* orthorhombic strontium platinum oxide (Sr2PtO4) (space group Pbam, No. 55), (110) surface plane: r²SCAN surface energy 1.09 J m⁻²
* tetragonal Ba-Ca-Au compound BaCa4Au4 (space group P4_2/n, No. 86): r²SCAN mean Ba Bader volume 35.5 Å^3, mean Ca Bader volume 16.5 Å^3, mean Au Bader volume 45.7 Å^3
* orthorhombic Mg-Ir-Pt compound Mg8Ir2Pt (space group Immm, No. 71): r²SCAN colour parameter L* 82, CIELAB a* 1, b* value 5, chroma (C*_ab) 5
* defect chalcopyrite HgAl2Te4: r²SCAN+rVV10 electron density-of-states effective mass 0.35 m_0, effective density of states at the conduction band edge at room temperature 5.3e+18 cm⁻³, energy distance from the lowest conduction band to the next 0.91 eV, valence-band hole effective mass 0.64 m_0, m_h* (DOS) 1.4 m_0, effective density of states in the valence band at room temperature 4.1e+19 cm⁻³
* Cs2SnBr4I2 (space group I4/mmm), (100) surface, 7.9 Å film: GAM surface IP 6.17 eV
* Ba6SnNb4O18 (space group R-3m), F on O's site, site 18h at 0.16 0.84 0.53: HSE (remark: further charges may be stable) E(0/+) - E_VBM 4.05 eV, E_CBM - E(0/+) 0.72 eV
* monoclinic Ca2NiCoSi4O12 (space group C2, No. 5): r²SCAN+U rms displacement u_rms of Ca along [100] at T = 298 K 0.101 Å, √⟨u_b²⟩ of Ca at 298 K 0.076 Å, root-mean-square displacement of calcium along the c axis at 298 K 0.084 Å, rms displacement u_rms of Ni along [100] at T = 298 K 0.068 Å, √⟨u_b²⟩ of Ni at 298 K 0.069 Å, root-mean-square displacement of nickel along the c axis at 298 K 0.065 Å
* orthorhombic Pt-Ni-Cd compound Pt3Ni3Cd2 (space group Pmmm, No. 47): mBEEF mean density of states in a window of roughly ±0.2 eV centred on E_F 0.603 states/eV per atom, spin polarization around the Fermi energy -45.13 %, maximum local spin moment 0.843 μ_B